| Crystal | Symmetry | Theory | Result |
|---|---|---|---|
| Nb2AlC MAX phase | - | PBE | unit cell volume (8 atoms) 117.2 Å³ |
| Hf6W2C7 | P-3m1 | r2SCAN | unit-cell volume 186.6 Å³; number of atoms in the cell 15 |
| ditantalum boride | #140 | MACE-MPA-0 (machine-learned potential) | unit cell volume 164.7 Å³; number of formula units Z 4 |
| Y4AsTe3 | #65 | r2SCAN | unit cell volume 452.7 Å³; number of atoms in the cell 16 |